DFT results

Task: estimate the r²SCAN+rVV10 result for Sr3GaP3 [#64] (T/K = 600).
Answer: frequency below which heat is carried (50%) 38 cm-1 and frequency below which heat is carried (90%) 78 cm-1

Task: estimate the r²SCAN+rVV10 result for NiBSe3 [#12] (T/K = 300).
Answer: frequency below which heat is carried (50%) 55 cm-1 and frequency below which heat is carried (90%) 116 cm-1

Q: What does r2SCAN give for MgGeB2O6 [#15] (T/K = 600)?
A: The frequency below which heat is carried (50%) is 93 cm-1 and the frequency below which heat is carried (90%) is 352 cm-1.

Q: What does r²SCAN+rVV10 give for ordered ZrBr1.5Cl1.5 [#189] (T/K = 300)?
A: The frequency below which heat is carried (50%) is 46 cm-1 and the frequency below which heat is carried (90%) is 149 cm-1.

Task: estimate the r²SCAN+U result for ScCrO3 [#62] (T/K = 300).
Answer: frequency below which heat is carried (50%) 92 cm-1 and frequency below which heat is carried (90%) 329 cm-1

Task: estimate the r2SCAN result for melilite-type Sm2Be2GeO7 (T/K = 300).
Answer: frequency below which heat is carried (50%) 52 cm-1 and frequency below which heat is carried (90%) 129 cm-1

Task: estimate the r2SCAN result for YZn3N3 [#194] (T/K = 300).
Answer: frequency below which heat is carried (50%) 106 cm-1 and frequency below which heat is carried (90%) 223 cm-1

Q: What does r2SCAN give for InAl2N3 [#36] (T/K = 600)?
A: The frequency below which heat is carried (50%) is 72 cm-1 and the frequency below which heat is carried (90%) is 307 cm-1.

Task: estimate the r2SCAN result for Ba2IrNbO6 [#225] (T/K = 300).
Answer: frequency below which heat is carried (50%) 71 cm-1 and frequency below which heat is carried (90%) 249 cm-1

Q: What does r²SCAN+rVV10 give for BaAgAuGeSe4 [#5] (T/K = 300)?
A: The frequency below which heat is carried (50%) is 24 cm-1 and the frequency below which heat is carried (90%) is 72 cm-1.

Task: estimate the r2SCAN result for Lu2ZnO4 [#12] (T/K = 300).
Answer: frequency below which heat is carried (50%) 43 cm-1 and frequency below which heat is carried (90%) 171 cm-1

Task: estimate the r²SCAN+U result for La2NiSnO6 [#14] (T/K = 300).
Answer: frequency below which heat is carried (50%) 50 cm-1 and frequency below which heat is carried (90%) 166 cm-1